compound  symmetry  functional  result
cubic AuNi7  Fm-3m, No. 225  OFR2  volume of the conventional unit cell (32 atoms) 361.6 Å³
monoclinic In7Mg2Mn2Ni11  C2/m, No. 12  DFT-PBE  unit-cell volume 666.2 Å³; number of formula units Z 2